Computed values

formula  space group  theory  remark  result
Cr$_5$CsTe$_2$Se$_6$  C2/m, No. 12  PBE  -  unit cell volume (Z = 2) 669.2 Å³; volume per atom 23.90 Å³
delta-AuSn  P63/mmc  HSE12  -  unit cell volume (Z = 2) 91.52 Å³
Sn$_3$Pb$_3$Se$_4$Te$_2$  C2/m, No. 12  PET-OMAD-S (machine-learned potential)  -  unit cell volume 697.8 Å³; number of formula units Z 2
In$_3$AsS$_3$  R3m, No. 160  r²SCAN  -  unit cell volume (hexagonal axes, Z = 3) 559.9 Å³
ScAlO3 perovskite  Pnma  PBE  -  unit cell volume (Z = 4) 190.8 Å³; volume per atom 9.540 Å³
V$_3$Al$_3$P$_8$  R3, No. 146  PET-OMat-S (machine-learned potential)  -  unit cell volume (hexagonal axes) 928.3 Å³; number of atoms in the cell 42
Ga$_{13}$C$_2$  R-3m, No. 166  PET-OMat-S (machine-learned potential)  -  unit cell volume (hexagonal axes, Z = 3) 922.4 Å³
NiPtFe$_2$  R-3m, No. 166  SevenNet-0 (machine-learned potential)  -  unit cell volume (hexagonal axes) 156.0 Å³; number of formula units Z 3
GaFeMn$_4$  C2/m, No. 12  PBEsol  doubtful  unit cell volume 134.3 Å³; number of formula units Z 2
GaCuNiSr  R3m, No. 160  HSE03  -  unit cell volume (hexagonal axes, Z = 3) 244.5 Å³; volume per atom 20.37 Å³
Pb$_3$Y  Pm-3m, No. 221  r²SCAN  -  unit cell volume 114.8 Å³; number of formula units Z 1
rhombohedral aluminum carbide  -  SevenNet-0 (machine-learned potential)  -  unit cell volume (hexagonal axes) 245.2 Å³; number of formula units Z 3
AlBNAs  P-6m2  PET-MAD-S 1.6+D3(BJ) (machine-learned potential)  doubtful: it relaxed to a cell whose proportions differ from the given one's by over 8%  unit cell volume 63.04 Å³; number of formula units Z 1; volume per atom 15.76 Å³
AlInMgSe$_4$  I-4, No. 82  r²SCAN+rVV10  -  unit cell volume 376.6 Å³; number of formula units Z 2; volume per atom 26.90 Å³
Ti$_2$CrO$_6$  P-31m, No. 162  PBEsol  -  unit cell volume (Z = 1) 87.48 Å³
AgSrP  P6$_3$/mmc, No. 194  HSEsol  -  unit cell volume (12 atoms) 272.8 Å³
lithium indium telluride  P3m1, No. 156  PBEsol  -  unit cell volume (Z = 1) 128.0 Å³
BiBaSe$_2$Br  I4mm, No. 107  PBE+D3(BJ)  -  unit cell volume 351.5 Å³; number of atoms in the cell 10
Ga$_2$Pu  P6/mmm, No. 191  PET-OMat-S (machine-learned potential)  -  unit cell volume (3 atoms) 61.26 Å³; volume per atom 20.42 Å³
IrNiCl$_6$  C2, No. 5  PBE+D3(BJ)  -  unit cell volume 345.4 Å³; number of atoms in the cell 16
SnCuSc$_2$N$_4$  P-6m2, No. 187  PET-OMAD-S (machine-learned potential)  -  unit cell volume (Z = 1) 104.7 Å³
Na3P  Pmmn  r²SCAN  -  unit cell volume 169.2 Å³; number of atoms in the cell 8; volume per atom 21.15 Å³
RuCr$_3$V$_4$  Pmmm, No. 47  HSE06  -  unit cell volume (Z = 1) 97.82 Å³
NbIrSi  Pnma  HSE06  -  unit cell volume (12 atoms) 175.5 Å³